Compound  Symmetry  Functional  Remark  Result
Na4CaBi2  No. 166  DFT-r2SCAN  -  m_h* (harmonic average over directions) 0.433 m_e
Na2PtI4Br2  No. 2  rVV10  -  m_h* (harmonic average over directions) 0.585 m_e; Voigt–Reuss–Hill shear modulus 7.54 GPa; E_Hill 19.85 GPa; highest Γ-point phonon frequency of the simulation cell 198.0 cm-1; mixing energy relative to Na2PtI6 and Na2PtBr6 in the R-3 structure 5.763 meV atom⁻¹; ν (Hill average) 0.316
HfGeSi4N8  No. 6  DFT-r2SCAN  -  m_h* (harmonic average over directions) 1.298 m_e
NaCaAlH6  F-43m  DFT-r2SCAN  -  m_h* (harmonic average over directions) 0.569 m_e
CsMg2Cd2As3  No. 47  DFT-r2SCAN  -  m_h* (harmonic average over directions) 0.339 m_e
CaMg7Se8  F-43m  PBEsol+D3(BJ)  doubtful  m_h* (harmonic average over directions) 2.463 m_e
Na3Ba2CaP2Sb  Amm2  AM05  -  m_h* (harmonic average over directions) 0.388 m_e; mixing energy relative to Na3Ba3P2Sb and Na3Ca3P2Sb in the P-62m structure 7.230 meV atom⁻¹
Mg2Zn3S3Te2  No. 160  AM05  -  m_h* (harmonic average over directions) 0.309 m_e